First-principles data

formula	space group	system	theory	remark	result	experiment
Au2RhSc	I4/mmm, tetragonal	-	PBEsol+DMFT	-	long-time d-shell moment in the paramagnet (maximum over sites) 0.035 μB; maximum instantaneous local moment of a d shell 1.133 μB; mass enhancement factor 1.066	-
Mg2WO5	Cmcm	-	r2SCAN + SOC	-	SOC-induced valence-band spin splitting 0.00 meV; valence-band spin-splitting constant 0.00 eV Å; conduction-band spin splitting Δc 0.00 meV; k-linear conduction-band spin-splitting coefficient 0.00 eV Å	-
Zn4Pt13La6	Im-3m, cubic	-	r²SCAN	-	Vzz(La) 12.2 ×10²¹ V/m²; ηQ(La) 0.00; La NQCC (absolute value) 60.6 MHz; highest nuclear quadrupole resonance frequency of lanthanum 13.0 MHz; Vzz(Zn) 10.6 ×10²¹ V/m²; ηQ(Zn) 0.00	-
NS2AsF6	C2/m, monoclinic	(31-1)-oriented surface	r2SCAN+rVV10	-	specific surface energy 0.2 J/m2	-
TaZrBa2S6	P2_1/c, monoclinic	-	r2SCAN + SOC	The undoped crystal's own electrons and holes change the coefficient by 10 μV/K or more up to 10²¹ per cm³ at 300 K, up to 10²¹ at 600 K and up to 10²¹ at 900 K, and the second set's often at heavier doping and lower temperature too. Those values, of which some even have their sign reversed, hang on the overlap, and on giving electrons and holes the same relaxation time. r2SCAN can close a real gap. HSE06 gives these bands no gap	intrinsic Seebeck coefficient at 300 K -10 uV/K; intrinsic Seebeck coefficient at 600 K -20 uV/K; intrinsic Seebeck coefficient at 900 K -29 uV/K	-
Ru5W	P-62m, hexagonal	(10-10)-oriented surface, thickness t = 12.2 Å	HSE06	-	computed electronic band gap 0.0 eV	-
Na3AsSO3·7H2O	P2_1, monoclinic	-	r²SCAN	-	1s-projected electron count per H site in the occupied bands 0.4; DOS-weighted average of E − E_VBM over occupied H 1s states -7.04 eV; 4s-projected electron count per As site in the occupied bands 0.7; DOS-weighted average of E − E_VBM over occupied As 4s states -8.95 eV; 4p-projected electron count per As site in the occupied bands 1.6; DOS-weighted average of E − E_VBM over occupied As 4p states -5.04 eV	-
Sr6HoScB6O18	R-3, rhombohedral	absolute temperature 300 K	r²SCAN	-	median MFP of heat-carrying phonons 17 nm; median group velocity of heat-carrying phonons 2.8 km/s; median heat-carrier lifetime 4.5 ps	-
Mg6AgGa	I4/mmm	-	OFR2	-	electronic density of states near the Fermi level (within about 0.2 eV) 0.338 states/eV per atom	-
Sr2ZnSbP	P21/m	-	r2SCAN+rVV10	-	volume per atom 30 Å^3/atom	-
trigonal NiTe2(0001) on top of FeB-type ZrGe(110)	-	-	r2SCAN+rVV10	-	W_sep 1.17 J/m2; shortest nearest-neighbour distance across the interface 2.73 Å; contact potential difference Φ(NiTe2) − Φ(ZrGe) 0.66 eV	-
UK2I2Cl4	C2/m, monoclinic	-	r2SCAN+U	-	mh at 21° to the (001) plane normal 2.0 m0; effective mass of holes in the b direction 3.1 m0; effective mass of holes in the [10−1] direction 7.9 m0	-
W2NbS4Te2	Cm, monoclinic	external pressure of 1.5 GPa	r2SCAN+rVV10	-	electronic density of states near the Fermi level (within about 0.2 eV) 0.364 states/eV per atom	-
MoKOCl5	C2/m, monoclinic	(010)-oriented surface	r2SCAN+rVV10	-	specific surface energy 0.1 J/m2	-
V3Ru	Immm	-	r²SCAN	-	imaginary part of the dielectric constant due to interband transitions at 3 eV 30; imaginary part of the dielectric constant due to interband transitions at 5 eV 11	-
Pb2SSe	C2/m, monoclinic	(001) plane strained biaxially by -2%	PET-OMAD-S (machine-learned potential)	-	lowest zone-centre optic mode frequency (negative when imaginary) 41.33 cm^-1	-
Lu3Sc5Ni8	Pm-3m	(211) surface, no spin	r²SCAN	-	specific surface energy 1.6 J/m2	-
Cm2Ni2Cu	Immm, orthorhombic	-	r²SCAN	-	Cm 6d electron count per atom (filled states) 2.5; occupied Cm 6d band center relative to the Fermi level -2.46 eV; Cm 5f electron count per atom (filled states) 7.1; occupied Cm 5f band center relative to the Fermi level -3.43 eV; 3d-projected electron count per Ni site in the occupied bands 8.8; centre of gravity of the occupied Ni 3d states with respect to the Fermi energy -1.88 eV	-
MnPo	P4/nmm	-	r2SCANh	-	formation energy -0.5 eV atom⁻¹	-
TaLi3SeS3	R3m, rhombohedral	-	r2SCAN+rVV10	-	electron DOS effective mass 5.9 m0; 300 K effective density of conduction-band states NC 3.6e+20 cm^-3; energy separation between the two lowest conduction bands 0.00 eV; effective mass of a hole (m*h) 2.5 m0; hole density-of-states effective mass 6.7 m0; effective density of states at the valence band edge at 300 K 4.3e+20 cm^-3	-
1L-SnSe2/1L-GaS	-	-	r2SCAN+rVV10 with HSE06 band edges	this method failed a lab check: barrier for holes	valence band offset Ev(GaS) − Ev(SnSe2) -0.313 eV	-
NiRhCaSi2	I-4m2, tetragonal	uniaxial [110] strain of +2.4%	HSE06	-	volume per atom 16 Å^3/atom	-
As2S3	C2/m	-	HSE12	-	computed electronic band gap 1.7 eV	As2S3 (amorphous): optical gap = 2.5 eV (10 K)
BeSiP2	I-42d	P on Si's site, in the growth that favours it most	r2SCAN with HSE06 band edges	-	defect formation enthalpy with the Fermi energy at midgap 0.45 eV	-
GaHgON	Pca2_1, orthorhombic	-	HSE06	-	computed electronic band gap 1.9 eV	-
Pt4Pd3Rh	Immm, orthorhombic	-	r²SCAN	-	Vzz(Rh) 6.63 ×10²¹ V/m²; ηQ(Rh) 0.39	-
NiCdC2O6	R-3, rhombohedral	(0001) plane strained biaxially by +1%	SevenNet-0 (machine-learned potential)	without LO-TO splitting	ω_max(Γ) 1343 cm^-1	-
SmEr3S6	P21/m	at 600 K	r²SCAN	-	lattice thermal conductivity along the a axis within a single 100 nm grain 1.0 W/m·K; lattice thermal conductivity κL of an individual 100 nm crystallite along the b axis 1.8 W/m·K; intragrain lattice thermal conductivity along c for a grain size of 100 nm 1.3 W/m·K	-
Cu2PtNi	C2/m, monoclinic	-	r²SCAN	-	bulk modulus B 201 GPa	-
PtCo2Rb2S4	Fmmm, orthorhombic	-	r²SCAN	-	computed electronic band gap 0.7 eV	-
ZrSn2S2Se4	C2/m	at 0.5 GPa	rVV10	-	lowest zone-centre optic mode frequency (negative when imaginary) 22.15 cm^-1	-
NbKOCl4	C2, monoclinic	-	r2SCAN+rVV10	-	exfoliation energy 13.0 meV/Å^2; E_exf 53 meV per atom; monolayer ionization potential 8.20 eV; E_vac − E_CBM (monolayer) 5.37 eV	-